Computed values

Formula & Symmetry & Functional & Onset of direct absorption at 1 per μm [eV] & Calculated onset above band gap [eV] & Onset of direct absorption at 10 per μm [eV] & Direct absorption at 589 nm [per μm] & Efficiency of an ideal solar cell 0.5 μm thick by direct absorption [%] \\
\hline
orthorhombic FrAgF$_4$ (francium silver fluoride) & #71 & r²SCAN shifted to the HSE06 gap & 3.98 & 0.25 & 4.21 & 0.00 & 0.0 \\
β-strontium cyanamide & - & r²SCAN shifted to the HSE06 gap & 5.48 & 1.09 & 6.00 & 0.00 & 0.0 \\